VZrO4 [#109] / r²SCAN+U / calculated min. direct gap 0.73 eV
Au4ZnHg3Ag4O16 [#81] / r²SCAN+rVV10 / density ρ 10.19 g/cc / formation energy with respect to competing phases 38 meV/atom / cohesive energy Ec 3.11 eV/atom